Simulation summary

We ran r2SCAN+U on BaK2O12Pu3 (space group P-1) and found that its net spin moment (with spin-orbit coupling) is 1.87 μB per formula unit.

When Ta2Ni3Ru3 (space group Pmmm) is calculated with r²SCAN, the net spin moment (with spin-orbit coupling) is 0.27 μB per formula unit.